First-principles data

orthorhombic ScMg<sub>5</sub>Rh<sub>6</sub> (space group Cmmm, #65) / r2SCAN / DOS at E<sub>F</sub>: 0.42 per eV per atom
tetragonal Ca<sub>5</sub>Rh<sub>2</sub>Au (space group I4/mcm, #140) / r2SCAN / DOS at E<sub>F</sub>: 0.51 per eV per atom
rhombohedral ZnMnN (space group R3m, #160) / r2SCAN / DOS at E<sub>F</sub>: 0.37 per eV per atom
monoclinic Zr<sub>5</sub>Ir (space group C2/m, #12) / r2SCAN / DOS at E<sub>F</sub>: 1.13 per eV per atom
Co2PdTe6 (space group P-31m) / r²SCAN+rVV10 / DOS at E<sub>F</sub>: 0.45 per eV per atom
tetragonal Pt<sub>2</sub>RhIn (space group I-4m2, #119) / r2SCAN / DOS at E<sub>F</sub>: 1.00 per eV per atom
hexagonal Tc<sub>6</sub>PdPt (space group P-6m2, #187) / r2SCAN / DOS at E<sub>F</sub>: 0.37 per eV per atom
InSn (space group P4/mmm) / r2SCAN / DOS at E<sub>F</sub>: 0.50 per eV per atom
U2PuN3 (space group Immm) / r2SCAN / DOS at E<sub>F</sub>: 0.63 per eV per atom
rhombohedral YScSeS (space group R3m, #160) / r2SCAN / DOS at E<sub>F</sub>: 0.14 per eV per atom
rhombohedral Pd<sub>2</sub>CuAu (space group R3m, #160) / r2SCAN / DOS at E<sub>F</sub>: 0.53 per eV per atom
orthorhombic Ti<sub>4</sub>PdCu (space group Cmmm, #65) / r2SCAN / DOS at E<sub>F</sub>: 0.60 per eV per atom
Y2AlGe3 (space group Pnma) / r2SCAN / DOS at E<sub>F</sub>: 0.35 per eV per atom
tetragonal Rh<sub>2</sub>CuGe (space group P4/mmm, #123) / r2SCAN / DOS at E<sub>F</sub>: 0.55 per eV per atom
NbFePd6 (space group P4/mmm) / r2SCAN / DOS at E<sub>F</sub>: 0.32 per eV per atom
hexagonal Ti<sub>5</sub>Sb<sub>3</sub>N (space group P6<sub>3</sub>/mcm, #193) / r2SCAN / DOS at E<sub>F</sub>: 0.69 per eV per atom